Simulation summary

Crystal, Symmetry, Case, Theory, Remark, Result
ordered AlSb0.25As0.75, "P-43m, cubic", -, r2SCAN and r2SCAN+rVV10, signs depend on the cell's orientation, electronic term of the EO tensor element r41 1.62 pm/V
Au7Ni, "I4/mmm, tetragonal", -, PET-OMat-S (machine-learned potential), -, formation energy per atom 0.02 eV/atom
C26H22N4O2, "P-1, triclinic", -, r2SCAN+rVV10 shifted to the HSE06 gap, -, static refractive index n(0) 1.83; optical dielectric constant 3.35; index of refraction n for 589 nm light 1.89; static electronic birefringence 0.406; optical birefringence at 589 nm 0.461; V-number 15
Tl2GeCl2F4, "C2/m, monoclinic", -, r2SCAN+rVV10, -, energy above the ground-state hull 38 meV/atom; cohesive energy (E_coh) 3.68 eV/atom; crystallographic density Dx 6.09 g/cm³; SOC-corrected formation energy -1.976 eV/atom
a-Hf16.67Si16.67O66.67, -, "Ti-on-Hf substitution (Ti_Hf), arithmetic mean over sites", HSE06 hybrid DFT, this method missed its lab check; a learned potential made the glass; only 3 of 6 sites gave a value; often inside a band, "ε_vert(-1→-2) − E_VBM 6.51 eV; -1 → -2 charge transition level below the conduction band bottom, atoms fixed in the relaxed structure of charge state -1 -0.56 eV"
NH4Li(H2PO4)2, "P21/c, monoclinic", -, r2SCAN+rVV10, -, m*h (9° off [101]) 12 m₀; m*h (10° off [10−1]) 45 m₀
Hf4Fe3Ir, "Pmmm, orthorhombic", -, r2SCAN meta-GGA, -, stiffness coefficient c11 284 GPa; stiffness coefficient c12 123 GPa; stiffness coefficient c13 115 GPa; stiffness coefficient c22 268 GPa; stiffness coefficient c23 127 GPa; stiffness coefficient c33 264 GPa
D022 VNi3, -, -0.75% (001) biaxial strain, r2SCAN meta-GGA, -, strain along the (001) plane normal 0.819 %